Crystal & Space group & Case & Functional & Result \\
\hline
Sc$_3$PSe$_2$ & C2/m & - & r²SCAN & d$_{NN}$(Sc–P) 2.59 Å; d$_{NN}$(Sc–Se) 2.70 Å \\
Ca3C3Se & Cmmm & - & r²SCAN & first-neighbor distance r(C–C) 1.32 Å; d$_{NN}$(Ca–C) 2.39 Å; d$_{NN}$(Ca–Se) 2.77 Å \\
Sr$_3$MgIr$_2$O$_9$ & P$\bar{3}$m1 & - & r²SCAN & mean Bader atomic volume of strontium 15.9 Å^3; mean Bader atomic volume of magnesium 4.3 Å^3; mean Bader atomic volume of iridium 10.7 Å^3; mean Bader atomic volume of oxygen 12.3 Å^3 \\
Ca$_4$N$_2$HBr & R$\bar{3}$m & - & r²SCAN & d$_{NN}$(Ca–N) 2.43 Å; d$_{NN}$(Ca–H) 2.67 Å; d$_{NN}$(Ca–Br) 3.07 Å \\
In3GaP2As2 & Amm2 & - & r²SCAN & lattice parameter along the a axis 4.158 Å; b 8.351 Å; cell parameter along the c axis 11.82 Å; ρ$_{calc}$ 5.065 g/cm^3; avg. NN distance r$_{NN}$ 2.501 Å \\
ZnZrF$_6$ & R$\bar{3}$ & +1.6% uniaxial deformation along [0001] & ωB97X & computed minimum direct band gap 14.19 eV \\
Y2PtCu & Pmn21 & - & r²SCAN & Y-4d N(E$_F$) per eV per Y atom 0.89; Pt-5d N(E$_F$) per eV per Pt atom 0.12; Cu-3d N(E$_F$) per eV per Cu atom 0.068 \\
Rb$_2$Na$_2$ThTe$_4$ & C2/m & - & r²SCAN+rVV10 & CBM effective mass 0.79 m0 \\
TiVMn$_2$ & P4/mmm & - & r²SCAN & J$_s$ 0.23 T; Fermi-level spin polarization -48 % \\
LiCrHfS$_4$ & Imma & - & r²SCAN & magnitude of the Cr spin magnetic moment with spin-orbit coupling 2.78 μ_B \\
MgGeB$_2$O$_6$ & C2/c & T/K = 300 & r²SCAN & 50% thermal conductivity accumulation frequency at 100 nm grain size 119 cm-1; 90% thermal conductivity accumulation frequency at 100 nm grain size 354 cm-1 \\
RbBeAs & P$\bar{6}$m2 & - & PET-OMAD-S (machine-learned potential) & G$_{VRH}$ 31.51 GPa; isotropic Young's modulus in the Voigt–Reuss–Hill (VRH) scheme 74.98 GPa; elastic stiffness constant C$_{11}$ 107.2 GPa; elastic stiffness constant C$_{12}$ 17.60 GPa; elastic stiffness constant C$_{13}$ 13.85 GPa; elastic stiffness constant C$_{33}$ 66.94 GPa \\